DFT results

Ca₂AuGeSi₂ in #69 was studied in DFT (r2SCAN), where its lightness (L*) equals 72, its CIE a* equals -1, its colour coordinate b* equals -3 and its colour coordinate C* (CIELAB) equals 4.